At the revTPSS level, Sc2O3 in R-3c, #167 shows a unit cell volume (hexagonal axes) of 357.2 Å³, a number of atoms in the cell of 30 and a volume per atom of 11.91 Å³. At the HSE06 level, TiAgCu4 in F-43m, #216 shows a volume of the conventional unit cell (Z = 4) of 323.7 Å³. At the r2SCAN level, Na2La2Mn2AlO10 in I4/mmm, #139 shows a cell volume of 382.2 Å³ and a number of formula units Z of 2. At the HSE06 level, InAl4P4As in R3m, #160 shows a unit cell volume (hexagonal axes) of 658.9 Å³, a number of formula units Z of 3 and a volume per atom of 21.96 Å³.